First-principles data

compound; space group; method; result
rhombohedral GeSiH2F6; R3m, No. 160; rev-vdW-DF2; "density 2.29 g/cm3; E_compound − E_competing phases 131 meV atom⁻¹"
In2SiCl6; Fm-3m; HSE; calculated minimum direct band gap 3.75 eV
orthorhombic TiGeSi; Cmcm, No. 63; GGA-PBE; "density 5.35 g/cm3; E_compound − E_competing phases 29 meV atom⁻¹; atomisation energy per atom 5.01 eV atom⁻¹; density of states at the Fermi level 0.26 per eV per atom"
CdFeIn4O8; F-43m; r²SCAN+U; formation energy -1.76 eV atom⁻¹